Calculated properties

Crystal	Space group	Case	Method	Remark	Result
melt-quenched amorphous (Al₂O₃)₀.₃₆₄(SiO₂)₀.₄₅(P₂O₅)₀.₁₁₆(Li₂O)₀.₀₇	-	-	r2SCAN+rVV10	a learned potential made the glass; this method failed its lab check; its conductivities tend to be low	κAF at 600 K 1.16 W/m-K
Ba₂YPoO₆	No. 148	-	DFT (r2SCAN)	-	net spin moment with SOC 0.70 μB per formula unit
Sr₂CaAl₂As₄	No. 12	hole carriers	r2SCAN + SOC	The undoped crystal's own electrons and holes change the coefficient by 10 μV/K or more up to 10¹⁸ per cm³ at 600 K and up to 10¹⁹ at 900 K, and the second set's often at heavier doping and lower temperature too. Those values, of which some even have their sign reversed, hang on the gap, and on giving electrons and holes the same relaxation time. r2SCAN usually makes a gap too narrow. HSE06 gives these bands a gap of 0.78 eV	thermopower S with 1e+18 carriers/cm³ at 600 K 477 μV/K; thermopower S with 1e+19 carriers/cm³ at 600 K 410 μV/K; thermopower S with 1e+20 carriers/cm³ at 600 K 222 μV/K; thermopower S with 1e+21 carriers/cm³ at 600 K 71 μV/K
YPO4·2H2O	C2/c	-	r2SCAN+rVV10 shifted to the HSE06 gap	-	long-wavelength refractive index 1.63; electronic part of the relative permittivity (εel) 2.66; index of refraction n for 589 nm light 1.64; optical anisotropy Δn in the long-wavelength limit 0.029; birefringence at 589 nm 0.030; Vd 76
Ba2AgCu3As4	P-4m2	-	SOGGA	-	mean density of states in a window of roughly ±0.4 eV centred on EF 0.372 states/eV per atom
Ba2CoPtN	P4/mmm	at 2 GPa	PBEsol+DMFT	-	largest long-lived d-shell local moment in the paramagnetic state 1.545 Bohr magnetons; largest equal-time local magnetic moment of any d shell 1.920 Bohr magnetons
C₆H₁₄Cl₄CoAs₂	No. 14	-	r2SCAN+rVV10	-	magnetic moment per atom 0.11 μB per atom
HfTa₂C₃	No. 164	-	hybrid DFT (HSE06)	-	enthalpy of formation -0.63 eV atom⁻¹
Y₂MnNi₄As₃	No. 115	-	DFT-LDA	doubtful: it includes the strain energy of another functional's geometry	enthalpy of formation -0.76 eV atom⁻¹
alpha-quartz SiO2	P3221	Hf on Si's site next to interstitial K	DFT (r2SCAN)	the host may rearrange around Hf_Si–K_i(0); the host may rearrange around Hf_Si–K_i(-1)	metastable (0/1−) defect level above the top of the valence band 5.13 eV
Sr2GaSn2	C2/m	-	DFT (r2SCAN)	-	5p-projected electron count per Sn site in the occupied bands 3.4; occupied Sn 5p band centre relative to EF -2.24 eV
Sn₂Ge₃C	No. 8	-	DFT (PBEsol)	-	polycrystalline shear wave velocity 2.799 km s⁻¹; Debye temperature derived from elastic moduli 330.4 K
BaGeO₃	No. 15	-	DFT (r2SCAN)	-	2p-projected electron count per O site in the occupied bands 5.2; centroid of the occupied O 2p PDOS (E_VBM = 0) -1.98 eV
KNa2VBr6	R3	-	r2SCAN+U+rVV10	-	enthalpy of formation -1.49 eV atom⁻¹
BaSc₂Al₂O₇	No. 176	under 4.5 GPa pressure	DFT (PBEsol)	doubtful	me* 1.84 m0
In₄Al₃Sb₂As₅	No. 160	-0.8% equibiaxial strain in (101̄0)	DFT (r2SCAN)	-	average volume per atom 27.6 Å3/atom
VSi2	Cmcm	on the lattice of TiSi2	PET-OMAD-S (machine-learned potential)	-	lowest Γ-point phonon frequency excluding acoustic modes (imaginary reported as negative) 122.4 cm^-1
LaVO₄	No. 14	interstitial oxygen, at the allowed chemical potentials that minimize its formation energy	r2SCAN with HSE06 band edges	-	defect formation energy of the +1 charge state for EF at the valence band edge 1.34 eV; defect formation energy of the 0 charge state for EF at the valence band edge 2.26 eV; defect formation energy of the -1 charge state for EF at the valence band edge 5.32 eV; defect formation energy of the -2 charge state for EF at the valence band edge 8.24 eV
CaMgSi	No. 62	calcium-on-magnesium antisite, at the allowed chemical potentials that minimize its formation energy	r2SCAN with HSE06 band edges	-	defect formation energy of the 0 charge state for EF at the valence band edge 0.36 eV
GaCr₄Se₈	No. 216	-	DFT (r2SCAN)	-	one-dimensional r.m.s. amplitude of vibration of gallium atoms at 298 K 0.098 Å; one-dimensional r.m.s. amplitude of vibration of chromium atoms at 298 K 0.107 Å; one-dimensional r.m.s. amplitude of vibration of selenium atoms at 298 K 0.102 Å
δ-GaSe	-	iodine at the selenium position, 2a position (0, 0, 0.36), optimal growth conditions for forming this defect	r2SCAN+rVV10 with HSE06 band edges	-	defect formation energy of the +1 charge state for EF at the valence band edge 0.50 eV; defect formation energy of the 0 charge state for EF at the valence band edge 1.78 eV; defect formation energy of the -1 charge state for EF at the valence band edge 3.07 eV
Ta₃SBr₇	No. 8	-	r2SCAN+rVV10	-	5d-projected electron count per Ta site in the occupied bands 3.9; centroid of the occupied Ta 5d PDOS (E_VBM = 0) -2.74 eV; 3p-projected electron count per S site in the occupied bands 4.3; centroid of the occupied S 3p PDOS (E_VBM = 0) -3.45 eV; 4p-projected electron count per Br site in the occupied bands 5.2; centroid of the occupied Br 4p PDOS (E_VBM = 0) -3.89 eV
CuAu-ordered In₀.₅Al₀.₅As	-	-	r2SCAN+rVV10	-	shear modulus G 35 GPa; modulus of elasticity 91 GPa
Cu₆Ge	No. 166	fixed Cu₆Sn cell	DFT (r2SCAN)	-	average nearest-neighbor distance 2.530 Å; mean Ge-site bond distance (CN = 8) 2.572 Å